DFT results

MoVC₂ (#166) was studied in LDA (remark: doubtful: it includes the strain energy of another functional's geometry), where its heat of formation equals -0.23 eV/atom.